| compound | space group | method | net moment per formula unit [μB] |
|---|---|---|---|
| NbBO4 | I41/amd | r2SCANh | 0.00 |
| La3Rh2Pt | P63/mcm | r2SCAN meta-GGA | 0.00 |
| NbNiCo4 | F-43m | DFT-LDA | 3.89 |
| Ga2Se5 | C2/m | rev-vdW-DF2 | 0.00 |
| Ti4Ag2Au3C3 | P63/mmc | r2SCAN meta-GGA | 0.00 |
| LiMnBr4 | P21/c | HSE06 hybrid DFT | 4.00 |
| K3YMn2O6 | Pnnm | PBE+U | 0.00 |
| Fe4Co3Ni | P4/mmm | LAK | 18.44 |